{"formula": "ZnCoAl4O8", "sg": "F-43m, #216", "xc": "r²SCAN", "volume of the unit cell [Å³]": 528.7, "number of atoms in the cell": 56}
{"formula": "ordered Hg0.5Cd0.5S", "sg": "Cm, #8", "xc": "PBEsol", "unit-cell volume [Å³]": 400.3, "number of atoms in the cell": 16}
{"formula": "Mg2Cd4S4TeSe", "sg": "Cm, #8", "xc": "PBEsol", "volume of the unit cell [Å³]": 625.4, "number of atoms in the cell": 24, "volume per atom [Å³]": 26.06}
{"formula": "VNbAs2P2", "sg": "Cm, #8", "xc": "PBEsol", "unit cell volume [Å³]": 187.4, "number of atoms in the cell": 12}
{"formula": "ordered ZnIn0.5Al1.5O4", "sg": "R-3m, #166", "xc": "PBEsol", "volume of the unit cell (hexagonal axes) [Å³]": 432.7, "number of atoms in the cell": 42, "volume per atom [Å³]": 10.30}
{"formula": "NaCl-type yttrium monotelluride", "xc": "r²SCAN", "unit cell volume [Å³]": 234.4, "number of formula units Z": 4}
{"formula": "Cs2AgGaF6", "sg": "Fm-3m, #225", "xc": "PBE", "volume of the unit cell [Å³]": 722.1, "number of atoms in the cell": 40}
{"formula": "Cs2KMoBrCl5", "sg": "I4mm", "xc": "r²SCAN", "unit-cell volume (Z = 2) [Å³]": 652.7}